DFT results

According to r2SCAN meta-GGA, Mg3TeO6 (R-3, no. 148) has a mean atomic volume of 11.0 A^3/atom.

According to r2SCAN meta-GGA, MgMoIr2 (P4/mmm) has a formation enthalpy of -0.37 eV atom⁻¹.